Computed values

Calculations on YSc2PtGa3Ge2 in Amm2 with r2SCAN (remark: metallic, and in good metals electrons carry most of the heat) yield a K/μ of 2.23, a speed of sound (longitudinal) of 4.63 km/s, a speed of sound (transverse waves) of 2.45 km/s, a Debye sound velocity v_D of 2.74 km/s, a Θ_D of 310 K and a κ_ph,min of 0.77 W/(m K).
With r2SCAN, we obtain for Ba2ZnIn4Al3 in P-4m2 a volume-normalized absorption cross section of a small nanosphere in water (400–700 nm) of 11 μm²/μm³ and a volume-normalized absorption cross section of a small nanosphere in water (700–1350 nm) of 5.2 μm²/μm³.